| formula | space group | functional | electronic permittivity | lowest optical vibration at Γ [cm⁻¹] | highest vibration at Γ, with the longitudinal shift [cm⁻¹] | mean frequency of the polar vibrations [cm⁻¹] |
|---|---|---|---|---|---|---|
| GaF3 | R-3c | r2SCAN meta-GGA | 2.23 | 146 | 666 | 241 |